Calculations on Os3Sc3GeSi2 [P-62m] with DFT-r2SCAN yield a cell volume per atom of 16 Å3/atom.
With derived from the RPA on formation and cohesion (on PBEsol's orbitals), we obtain for GaPdLi2 [F-43m] a RPA formation energy per Li atom of -1.06 eV.
With r2SCAN+rVV10, for the best-conducting or the mean polarisation, we obtain for PtNa4H4 [I4/m] a lowest plasmon energy for the most conductive or the average polarisation of 3.51 eV.
With a learned potential, at 300 K with vibrations, on a structure that the potential relaxed and DFT didn't, we obtain for Al3Ga4Ni3 [Im-3m] a vibrationally corrected equilibrium volume at 300 K (machine learning interatomic potential) of 14.70 Å3/atom.